First-principles data

Within DFT-r2SCAN, Sc3ZrIn in C2/m is found to have a magnetisation of 0.096 T and a spin polarisation at Fermi level of 28 %.

Within DFT-r2SCAN, Ra(XeF2)5(AsF6)2 in Fmmm is found to have a field gradient Vzz (Ra) of -10.4 ×10²¹ V/m², a field gradient's asymmetry (Ra) of 0.55, a field gradient Vzz (As) of 2.81 ×10²¹ V/m², a field gradient's asymmetry (As) of 0.06, a quadrupole coupling size (As) of 21.1 MHz and a highest NQR line (As) of 10.6 MHz.

CsCu2PtCl8 in R-3 was studied in r2SCAN+U+rVV10, where its states at the Fermi level equals 0.49 per eV per atom.

Within PET-OMAD-S (machine-learned potential), Rb2ZrBr5Cl in I4mm is found to have a volume of 32.6 Å³/atom.

Within DFT-r2SCAN, Ta4Au in Fmmm (biaxially strained by +1.6% in the (001) plane, cell otherwise fixed) is found to have a mean distance to the nearest neighbour of 2.844 Å, a shortest distance from Au to its first shell of neighbours of 2.877 Å and a longest distance from Au to its first shell of neighbours of 3.501 Å.

KTcBr6 in R-3 was studied in PET-OMat-S (machine-learned potential), where its elastic constant C11 equals 11.19 GPa, its elastic constant C12 equals 5.95 GPa, its elastic constant C13 equals 5.81 GPa, its elastic constant C33 equals 13.02 GPa and its elastic constant C44 equals 2.32 GPa.

Li2CaGeO4 in I-42m was studied in DFT-r2SCAN, where its strongest Raman line equals 732 cm-1, its strongest Raman line percent of area equals 63, its strongest Raman line efficiency equals 130 ×10⁻⁹ per cm per sr, its total Raman efficiency equals 210 ×10⁻⁹ per cm per sr and its mean electronic permittivity equals 3.12.

La4CuMn3O12 in P-1 was studied in r2SCAN+U, where its field gradient Vzz (Cu) equals -17.2 ×10²¹ V/m², its field gradient's asymmetry (Cu) equals 0.90, its quadrupole coupling size (Cu) equals 91.4 MHz and its highest NQR line (Cu) equals 51.5 MHz.

FeB-type TiB(001) deposited on α-W(100), lattice match 3 was studied in r2SCAN+rVV10, where its work of separation equals 7.42 J/m², its shortest distance across equals 2.23 Å and its contact potential equals -0.365 eV.

spinel CdCr2Se4 was studied in DFT-r2SCAN, where its site moments (Cr) equals 2.96 μB and its site moments (Se) equals -0.10 μB.

Mn23B2C4 in Imm2 was studied in DFT-r2SCAN, where its states at the Fermi level per eV per atom of its element (Mn 3d) equals 0.65, its states at the Fermi level per eV per atom of its element (B 2p) equals 0.14 and its states at the Fermi level per eV per atom of its element (C 2p) equals 0.11.

Within DFT-r2SCAN, Ac2MgRhO6 in P21/c is found to have a magnetisation of 0.091 T and a spin polarisation at Fermi level of -100 %.

IrV2O7 in C2/c was studied in r2SCAN+rVV10, where its formation energy equals -2.03 eV/atom.

F on S's site in RuSbS in P21/c was studied in DFT-HSE06, where its transition level above valence band (+1/0) equals 0.40 eV, its transition level below conduction band (+1/0) equals 1.14 eV, its transition level above valence band (0/-1) equals 0.74 eV and its transition level below conduction band (0/-1) equals 0.81 eV.

Within r2SCAN+rVV10 with HSE06 band edges, L12 NbRh3(110)/cubic antiperovskite Ca3PN(110) (remark: this method failed a lab check: a barrier's change between two metals on one substrate) is found to have an electron barrier of 0.84 eV and a hole barrier of 0.78 eV.

Within r2SCAN+rVV10 shifted to the HSE06 gap, K3NaZr2Te6 in C2/m is found to have a computed onset above band gap of 0.34 eV, an onset of direct absorption at 10 per μm of 1.95 eV, a direct absorption at 589 nm of 37 per μm and an efficiency of an ideal solar cell 0.5 μm thick by direct absorption of 20.4 %.